DFT results

| Compound | Symmetry | Case | Method | Remark | Result |
|---|---|---|---|---|---|
| Pt₂Si/4H-SiC (0001) Schottky junction | - | - | r2SCAN | - | interface energy 1.48 J/m² |
| Ag3Cd2Cl8 | C2/m | - | r²SCAN+rVV10 | - | formation energy -0.97 eV/atom |
| orthorhombic CaMg₂In | Pmmn | - | r2SCAN | - | permittivity at 633 nm (ε1) -11; permittivity at 633 nm (ε2) 25 |
| trigonal RbKSeS | P3m1 | - | PET-MAD-S 1.6 (machine-learned potential) | - | formation energy -1.12 eV/atom |
| orthorhombic Rb₂PdSe₂ | Immm | at T = 300 K | r²SCAN+rVV10 | - | frequency below which heat is carried in 100 nm grains (50%) 50 cm-1; frequency below which heat is carried in 100 nm grains (90%) 96 cm-1 |
| LuAu3 | Pmmn | - | r2SCAN | - | colour CIELAB (L*) 82; colour CIELAB (a*) 0.00; colour CIELAB (b*) 12; colour CIELAB (C*) 12 |
| rock-salt GaP | Fm-3m | - | PBEsol+SOC | - | density of states within about 0.2 eV of the Fermi level 0.526 states/eV per atom; mean Fermi velocity 8.221 10⁵ m/s |
| cubic Cs₂NaInAt₆ | Fm-3m | - | r²SCAN+rVV10 | - | volume 46.4 Å³/atom |
| monoclinic Al₂(NH)(NH₂)N | P2₁ | nitrogen monovacancy | the study of a defect in HSE06 (on r²SCAN+rVV10's structures) | - | defect's donor level by HSE06, below the conduction-band bottom 2.21 eV; defect's acceptor level by HSE06, above the valence-band top 2.72 eV; distance of the anion vacancy's deepest level from a band edge, by HSE06 2.21 eV |
| monoclinic Sr₂YVO₆ | C2/m | - | r2SCAN | - | mean Bader basin volume (Sr) 16.4 Å³; mean Bader basin volume (Y) 11.7 Å³; mean Bader basin volume (V) 6.1 Å³; mean Bader basin volume (O) 13.6 Å³ |
| Ba2Au3GaAl4 | P-4m2 | - | r2SCAN | - | states at Fermi level with spin-orbit coupling 0.53 per eV per atom |
| PbLa3I3 | I4132 | - | r²SCAN+rVV10 | - | mean Bader charge (Pb) -1.97 e; mean Bader charge (La) 1.46 e; mean Bader charge (I) -0.81 e |
| triclinic H₂CuSeO₅ | P-1 | neutral oxygen monovacancy (site 5 of 5), cell size N_atoms = 36 | HSE06 | doubtful | computed widest gap near the Fermi level 2.969 eV |
| orthorhombic Sr₃In₂Sn | Cmmm | - | r2SCAN | - | colour CIELAB (L*) 79; colour CIELAB (a*) 10; colour CIELAB (b*) -1; colour CIELAB (C*) 10 |
| trigonal In₄Sn₄Bi₃Sb | P3m1 | - | PBEsol | - | formation energy 0.02 eV/atom |
| rhombohedral NaBi₂TaO₆ | R3 | - | PBEsol | - | elastic constant C33 82.46 GPa; elastic constant C44 33.05 GPa; Poisson's ratio (Hill average) 0.322; longitudinal speed of sound in a polycrystal 3.642 km/s; transverse speed of sound in a polycrystal 1.867 km/s; elastic Debye temperature 256.8 K |
| MgNi2O4 | P-1 | - | r²SCAN+U | - | electrons per atom (filled shells, Ni 3d) 8.1; band centre from the valence band top (filled shells, Ni 3d) -3.36 eV; electrons per atom (filled shells, O 2p) 5.0; band centre from the valence band top (filled shells, O 2p) -3.40 eV |
| hexagonal LaHfB₄ | P6/mmm | - | r2SCAN | - | elastic constant (C11) 419 GPa; elastic constant (C12) 50.0 GPa; elastic constant (C13) 71.6 GPa; elastic constant (C33) 395 GPa; elastic constant (C44) 174 GPa |
| orthorhombic VRh₂Ir | Amm2 | - | r2SCAN | - | states at the Fermi level per eV per atom of its element (V 3d) 0.40; states at the Fermi level per eV per atom of its element (Rh 4d) 0.46; states at the Fermi level per eV per atom of its element (Ir 5d) 0.40 |
| amorphous Sb₃₆Te₄₂Se₂₂ (at.%) | - | - | r²SCAN+rVV10 | a learned potential made the glass | electronic dielectric constant 16.3; static dielectric constant 45.2 |
| monoclinic Mg₅Cd₂₄SiSe₃₀ | C2 | - | HSEsol | - | magnetic moment 0.00 μB/atom |
| In2Ga2Se3Te | Cm | +2% biaxial strain in the (100) plane | HSE06+D3(BJ) | - | lowest optical phonon at the zone centre (negative if imaginary) 45.47 cm⁻¹ |
| CaHfGeO5 | C2/c | electrons | r²SCAN + SOC | - | Seebeck coefficient at 300 K (doping 1e+18 per cm³) -392 μV/K; Seebeck coefficient at 300 K (doping 1e+19 per cm³) -202 μV/K; Seebeck coefficient at 300 K (doping 1e+20 per cm³) -63 μV/K |
| rhombohedral NiCr₃S₆ | R-3 | at T = 600 K | r2SCAN | - | median speed (heat carriers along the best direction) 2.6 km/s; median lifetime (heat carriers along the best direction) 4.3 ps |
| tetragonal Sc₂As | P4/nmm | - | r2SCAN | - | volume 19.8 Å³/atom |
| Li2TiV3O8 | R-3m | - | r²SCAN+U | - | plasma frequency 0.50 eV; rms Fermi velocity 1.29 ×10⁵ m/s; resistivity times mean free path 270 ×10⁻¹⁶ Ω m²; lowest plasma frequency 0.45 eV; highest plasma frequency 0.52 eV; resistivity times mean free path along best axis 261 ×10⁻¹⁶ Ω m² |
| monoclinic LaP₅ | P2₁/m | - | HSE06 + SOC | - | undoped conductivity over relaxation time (third, 300 K) 9.8e-06 ×10¹⁸ per Ω m s; undoped conductivity over relaxation time (third, 600 K) 0.0094 ×10¹⁸ per Ω m s; undoped conductivity over relaxation time (third, 900 K) 0.11 ×10¹⁸ per Ω m s |
| rhombohedral SrNiZn₂ | R3m | - | PET-OMat-S (machine-learned potential) | - | elastic constant C44 10.00 GPa; Poisson's ratio (Hill average) 0.314; longitudinal speed of sound in a polycrystal 3.725 km/s; transverse speed of sound in a polycrystal 1.938 km/s; elastic Debye temperature 232.3 K |
| orthorhombic Cs₂Te₂ | Pbam | (100)-oriented surface, outermost layer Cs, subsurface Te, from the bulk band edges | HSE06 | - | surface ionization energy 2.59 eV |
| monoclinic Ag₂CuFeO₄ | P2/m | - | r²SCAN+U | - | mean phonon frequency 309 cm-1; Debye temperature of the mean phonon frequency 593 K; widest phonon gap 0 cm-1; zero point energy 57.5 meV/atom; isochoric specific heat at 298 K 0.404 J/(g K) |
| orthorhombic MnFe₂Ga₃ | Cmmm | - | r2SCAN | - | plasma frequency 2.86 eV; rms Fermi velocity 3.05 ×10⁵ m/s; resistivity times mean free path 20.0 ×10⁻¹⁶ Ω m²; lowest plasma frequency 2.57 eV; highest plasma frequency 3.07 eV; resistivity times mean free path along best axis 18.2 ×10⁻¹⁶ Ω m² |
| orthorhombic Fe₅Pd₆Pt | Immm | - | r2SCAN | - | elastic constant (C44) 93.0 GPa; elastic constant (C55) 106 GPa; elastic constant (C66) 93.6 GPa |